DFT results

Task: estimate the r2SCAN+rVV10 result for PuCl2 (space group P42/mnm, No. 136).
Answer: cell volume (6 atoms) 181.7 Å³ and volume per atom 30.29 Å³

Task: estimate the GGA-PBEsol result for L10 PdAg (space group P4/mmm, No. 123).
Answer: cell volume 30.99 Å³, number of formula units Z 1 and volume per atom 15.49 Å³

Q: What does AM05 give for Pd2GeSi (space group P4/mmm, No. 123)?
A: The cell volume is 58.37 Å³ and the number of formula units Z is 1.

Q: What does SevenNet-0 (machine-learned potential) give for PbTiBa2O6 (space group P4mm, No. 99)?
A: The cell volume (10 atoms) is 150.8 Å³.